First-principles data

| Formula | Space group | Theory | Result |
|---|---|---|---|
| LaAu2Zn6 | P4/mmm | r²SCAN | cell volume (9 atoms) 160.7 Å³; volume per atom 17.86 Å³ |
| C2 Ta1 V1 | P-6m2 | GGA-PBE | unit cell volume (Z = 1) 48.38 Å³ |
| Hf2ReIr | P4/mmm | r²SCAN | unit cell volume 69.32 Å³; number of formula units Z 1 |
| Al1 Ga1 Mg2 S5 | C2/m | rev-vdW-DF2 | unit cell volume (36 atoms) 721.1 Å³ |
| Ba1 C1 La1 | P4/nmm | GGA-PBEsol | volume of the unit cell (Z = 2) 177.4 Å³; volume per atom 29.56 Å³ |
| Ca8 P5 Se1 | I-4 | r2SCAN+rVV10 | cell volume V (Z = 2) 660.0 Å³; volume per atom 23.57 Å³ |
| ZrGe2SiO8 | P2/m | rigid-ion Morse (force field) | volume of the unit cell 240.8 Å³; number of formula units Z 2; volume per atom 10.03 Å³ |
| η-Cu2In | P63/mmc | MACE-MPA-0 (machine-learned potential) | unit cell volume (6 atoms) 93.29 Å³; volume per atom 15.55 Å³ |
| AuAgAl4 | Cccm | GGA-PBEsol | volume of the conventional unit cell 412.4 Å³; number of atoms in the cell 24 |
| Ni1 P1 Sc1 | Pnma | PET-OMat-S (machine-learned potential) | unit-cell volume (12 atoms) 168.2 Å³ |
| Au4In3Sn3Sb2 | R3m | GGA-PBEsol | cell volume (hexagonal axes) 882.5 Å³; number of formula units Z 3; volume per atom 24.52 Å³ |
| SbAl4PAs4 | Imm2 | r²SCAN | cell volume V 485.7 Å³; number of atoms in the cell 20; volume per atom 24.29 Å³ |